Computed values

According to RPBE, a (0 0 1) slab of MgLa₄ (I4/mmm, no. 139) (remark: relaxed again to a volume 10% larger than its try's) has a DFT-RPBE adsorption energy E_ads of H of -0.59 eV.
At the RPBE level, Hf2Si (I4/mcm) shows a DFT-RPBE adsorption energy E_ads of H of -0.883 eV.
According to RPBE, the (001) surface of Mo3N5 (Cmcm) has a DFT-RPBE adsorption energy E_ads of H of -0.37 eV, a ΔE_ads(OH) at the RPBE level of -0.07 eV and a RPBE adsorption energy of H relative to that of OH of -0.31 eV.
According to RPBE, a (1 2 1) slab of Pd₄Tm₃Ge₄ (Immm, no. 71) has a DFT-RPBE adsorption energy E_ads of H of -0.23 eV, a ΔE_ads(OH) at the RPBE level of -1.04 eV and a RPBE adsorption energy of H relative to that of OH of 0.82 eV.
At the RPBE level, a (011̄2) slab of Pd₃Ca₂Li (R3̄m, no. 166) shows a DFT-RPBE adsorption energy E_ads of H of -0.57 eV.